Calculated properties

## monoclinic Ir1 Ru1 (#12)
SevenNet-0 (machine-learned potential) results
volume of the unit cell (8 atoms): 113.8 Å³

## Rb3BN2 (C2/c)
r²SCAN results
volume of the unit cell (24 atoms): 517.9 Å³